compound	symmetry	case	method	remark	result
F<sub>7</sub>LaZr	P2<sub>1</sub>	-	r²SCAN	-	energy above hull 33 meV/atom; cohesive energy 5.97 eV/atom; density 3.84 g/cm³
Ga<sub>3</sub>InO<sub>6</sub>	Cm	-	r²SCAN	-	density 6.12 g/cm³; energy above competing phases 23 meV/atom; cohesive energy 4.80 eV/atom
Cd2Sn2As3P	C2	at 300 K	r²SCAN+rVV10	-	median free path (heat carriers) 240 nm; median speed (heat carriers) 2.2 km/s; median lifetime (heat carriers) 110 ps
LiAl(CO3)2·10H2O	P-1	-	r²SCAN+rVV10	-	volume 7.7 Å³/atom
Ga<sub>2</sub>LaNi<sub>5</sub>	Immm	-	r²SCAN	-	states at the Fermi level 0.53 per eV per atom
sulvanite-type Cu3TaSe4	P-43m	holes	r²SCAN+SOC	-	Seebeck coefficient at 900 K (doping 1e+18 per cm³) 743 μV/K; Seebeck coefficient at 900 K (doping 1e+19 per cm³) 545 μV/K; Seebeck coefficient at 900 K (doping 1e+20 per cm³) 349 μV/K; Seebeck coefficient at 900 K (doping 1e+21 per cm³) 172 μV/K
Ca<sub>2</sub>Ni<sub>3</sub>Si<sub>2</sub>	C2/m	-	r²SCAN	-	colour CIELAB (L*) 75; colour CIELAB (a*) 0.00; colour CIELAB (b*) 5; colour CIELAB (C*) 5
La<sub>3</sub>O<sub>10</sub>Re<sub>2</sub>	C2/m	-	r²SCAN and HSE06	-	static dielectric constant 24.4
AlGa<sub>4</sub>In<sub>3</sub>P<sub>8</sub>	Pm	shear strain of +6.75% between the [100] and [010] directions	r²SCAN	-	hole mass (harmonic mean over directions) 0.234 m_e; energy relative to the unstrained cell 9.978 meV/atom; shear stress 2.124 GPa
N<sub>2</sub>OSr<sub>3</sub>Zn	P4/mmm	-	revTPSS	-	theoretical band gap 0.87 eV
BaAl(BO<sub>3</sub>)F<sub>2</sub> (barium aluminum borate difluoride)	P-62c	-	r²SCAN	-	static dielectric constant 8.9
Ge7Si25	P1	Sb on Ge's site, site 1a at 1.0 0.99 0.25	r²SCAN with HSE06 band edges	-	transition level above valence band (+1/0) 1.04 eV; transition level below conduction band (+1/0) 0.03 eV
Ba<sub>2</sub>As<sub>2</sub>O<sub>7</sub> (barium pyroarsenate)	Imma	-	PBEsol	-	hole mass (harmonic mean over directions) 1.365 m_e; shear modulus (Hill average) 75.90 GPa; Young's modulus (Hill average) 192.5 GPa; Poisson's ratio (Hill average) 0.268; longitudinal speed of sound in a polycrystal 6.215 km/s
MnCoNi2	P4/mmm	-	r²SCAN	-	permittivity at 633 nm (ε1) 3.7; permittivity at 633 nm (ε2) 19
FeGeNi<sub>6</sub>	P4/mmm	under uniaxial strain of +0.8% in the [001] direction	SCAN	-	density of states within about 0.2 eV of the Fermi level 0.558 states/eV per atom; spin polarisation near the Fermi level -51.15 %; largest spin moment on one atom 3.211 μB
Rh4Ir2Pt3	C2/m	-	r²SCAN	-	mean Bader basin volume (Rh) 13.4 Å³; mean Bader basin volume (Ir) 14.7 Å³; mean Bader basin volume (Pt) 15.3 Å³
tetragonal HfH<sub>2</sub>(101)/cubic BeS(110) interface	-	-	r²SCAN+rVV10 with HSE06 band edges	this method failed a lab check: a barrier's change between two metals on one substrate	electron barrier 1.39 eV; hole barrier 2.69 eV
Cu<sub>2</sub>NiO<sub>5</sub>W	C2	-	r²SCAN+U	-	net magnetic moment 0.00 μB/atom
Mg<sub>7</sub>Sc	Fm-3m	-	r²SCAN	-	density of states within about 0.4 eV of the Fermi level 0.684 states/eV per atom
Y6WS12	R-3	-2.4% biaxial strain in the (0001) plane	MACE-MPA-0 (machine-learned potential)	-	energy relative to the unstrained cell 8.892 meV/atom; mean in-plane stress, positive in tension -2.567 GPa
AlAsSSi	P3m1	free-standing 2D crystal, 2L	G0W0+BSE	-	binding energy of the lowest direct exciton 0.329 eV; energy of the lowest bright exciton 2.826 eV
CuTiF<sub>6</sub> (copper(II) hexafluorotitanate)	P-1	(100) surface plane, a half layer of Cu termination above F	r²SCAN	-	moment within spheres of topmost atoms (Cu) 0.76 μB
FeO<sub>6</sub>SbTi	P4<sub>2</sub>nm	-	r²SCAN+U shifted to the HSE06 gap	-	onset of direct absorption at 1 per μm 3.71 eV; theoretical onset above band gap 0.56 eV; onset of direct absorption at 10 per μm 4.10 eV; direct absorption at 589 nm 0.00 per μm; efficiency of an ideal solar cell 0.5 μm thick by direct absorption 0.6 %
Al<sub>2</sub>Te<sub>4</sub>V	P-3m1	-	r²SCAN+rVV10	-	volume 29.9 Å³/atom